We ran r²SCAN on Y3Mg3CuAuZn (P-6) and found that its 11 component of the elastic stiffness tensor in Voigt notation is 95.6 GPa, its 12 component of the elastic stiffness tensor in Voigt notation is 42.4 GPa, its 13 component of the elastic stiffness tensor in Voigt notation is 57.6 GPa, its 33 component of the elastic stiffness tensor in Voigt notation is 85.7 GPa and its 44 component of the elastic stiffness tensor in Voigt notation is 47.3 GPa.
We ran r²SCAN on Er2Si2O7 (P21/c) and found that its 46 component of the elastic stiffness tensor in Voigt notation is -33.4 GPa.
We ran r2SCAN+U on PtCr2O6 (Pnnm) and found that its 11 component of the elastic stiffness tensor in Voigt notation is 170 GPa, its 12 component of the elastic stiffness tensor in Voigt notation is 97.8 GPa, its 13 component of the elastic stiffness tensor in Voigt notation is 146 GPa, its 22 component of the elastic stiffness tensor in Voigt notation is 376 GPa, its 23 component of the elastic stiffness tensor in Voigt notation is 117 GPa and its 33 component of the elastic stiffness tensor in Voigt notation is 353 GPa.
We ran r²SCAN on Sc2AlSi2 (Immm) and found that its 11 component of the elastic stiffness tensor in Voigt notation is 208 GPa, its 12 component of the elastic stiffness tensor in Voigt notation is 82.4 GPa, its 13 component of the elastic stiffness tensor in Voigt notation is 51.1 GPa, its 22 component of the elastic stiffness tensor in Voigt notation is 166 GPa, its 23 component of the elastic stiffness tensor in Voigt notation is 57.3 GPa and its 33 component of the elastic stiffness tensor in Voigt notation is 204 GPa.
When SrCa2RhO5 (Immm) is calculated with r²SCAN, the 11 component of the elastic stiffness tensor in Voigt notation is 335 GPa, the 12 component of the elastic stiffness tensor in Voigt notation is 45.4 GPa, the 13 component of the elastic stiffness tensor in Voigt notation is 72.1 GPa, the 22 component of the elastic stiffness tensor in Voigt notation is 238 GPa, the 23 component of the elastic stiffness tensor in Voigt notation is 75.7 GPa and the 33 component of the elastic stiffness tensor in Voigt notation is 262 GPa.
When NbMo8 (I4/mmm) is calculated with r²SCAN, the 11 component of the elastic stiffness tensor in Voigt notation is 474 GPa, the 12 component of the elastic stiffness tensor in Voigt notation is 154 GPa, the 13 component of the elastic stiffness tensor in Voigt notation is 153 GPa, the 33 component of the elastic stiffness tensor in Voigt notation is 476 GPa, the 44 component of the elastic stiffness tensor in Voigt notation is 98.1 GPa and the 66 component of the elastic stiffness tensor in Voigt notation is 102 GPa.
When CaMn2Bi2 (P21/m) is calculated with r²SCAN, the 44 component of the elastic stiffness tensor in Voigt notation is 16.3 GPa, the 55 component of the elastic stiffness tensor in Voigt notation is 26.0 GPa, the 66 component of the elastic stiffness tensor in Voigt notation is 9.0 GPa, the 15 component of the elastic stiffness tensor in Voigt notation is -1.1 GPa, the 25 component of the elastic stiffness tensor in Voigt notation is -11.3 GPa and the 35 component of the elastic stiffness tensor in Voigt notation is 7.6 GPa.
We ran r2SCAN+rVV10 on ordered In0.5Al0.5I2 (P21/m) and found that its 46 component of the elastic stiffness tensor in Voigt notation is -0.5 GPa.
When Sc4GaS2 (Cmcm) is calculated with r²SCAN, the 44 component of the elastic stiffness tensor in Voigt notation is 38.3 GPa, the 55 component of the elastic stiffness tensor in Voigt notation is 54.1 GPa and the 66 component of the elastic stiffness tensor in Voigt notation is 85.2 GPa.
We ran r²SCAN on Y6CN2S2 (C2/m) and found that its 44 component of the elastic stiffness tensor in Voigt notation is 78.2 GPa, its 55 component of the elastic stiffness tensor in Voigt notation is 79.1 GPa, its 66 component of the elastic stiffness tensor in Voigt notation is 60.6 GPa, its 15 component of the elastic stiffness tensor in Voigt notation is -11.5 GPa, its 25 component of the elastic stiffness tensor in Voigt notation is -5.6 GPa and its 35 component of the elastic stiffness tensor in Voigt notation is -10.1 GPa.
When Na2Ga2GeS6 (Fdd2) is calculated with r²SCAN, the 11 component of the elastic stiffness tensor in Voigt notation is 64.6 GPa, the 12 component of the elastic stiffness tensor in Voigt notation is 19.9 GPa, the 13 component of the elastic stiffness tensor in Voigt notation is 28.5 GPa, the 22 component of the elastic stiffness tensor in Voigt notation is 51.9 GPa, the 23 component of the elastic stiffness tensor in Voigt notation is 13.8 GPa and the 33 component of the elastic stiffness tensor in Voigt notation is 34.4 GPa.
We ran r²SCAN on Sc3SeS3 (I4132) and found that its 11 component of the elastic stiffness tensor in Voigt notation is 153 GPa, its 12 component of the elastic stiffness tensor in Voigt notation is 27.8 GPa and its 44 component of the elastic stiffness tensor in Voigt notation is 35.2 GPa.
We ran r²SCAN on Mg2ZnSeS2 (Cmc21) and found that its 11 component of the elastic stiffness tensor in Voigt notation is 93.7 GPa, its 12 component of the elastic stiffness tensor in Voigt notation is 48.6 GPa, its 13 component of the elastic stiffness tensor in Voigt notation is 40.3 GPa, its 22 component of the elastic stiffness tensor in Voigt notation is 94.3 GPa, its 23 component of the elastic stiffness tensor in Voigt notation is 41.9 GPa and its 33 component of the elastic stiffness tensor in Voigt notation is 102 GPa.
When C8H20N6NiS2 (P-1) is calculated with r2SCAN+rVV10, the 45 component of the elastic stiffness tensor in Voigt notation is -1.2 GPa, the 46 component of the elastic stiffness tensor in Voigt notation is -2.4 GPa and the 56 component of the elastic stiffness tensor in Voigt notation is 0.6 GPa.
We ran r²SCAN on Ca2Ni4Ge3Si (P-4m2) and found that its 11 component of the elastic stiffness tensor in Voigt notation is 180 GPa, its 12 component of the elastic stiffness tensor in Voigt notation is 45.5 GPa, its 13 component of the elastic stiffness tensor in Voigt notation is 94.5 GPa, its 33 component of the elastic stiffness tensor in Voigt notation is 159 GPa, its 44 component of the elastic stiffness tensor in Voigt notation is 59.5 GPa and its 66 component of the elastic stiffness tensor in Voigt notation is 33.5 GPa.
When Nb12RhPt3 (Pmmm) is calculated with r²SCAN, the 44 component of the elastic stiffness tensor in Voigt notation is 67.5 GPa, the 55 component of the elastic stiffness tensor in Voigt notation is 68.0 GPa and the 66 component of the elastic stiffness tensor in Voigt notation is 67.9 GPa.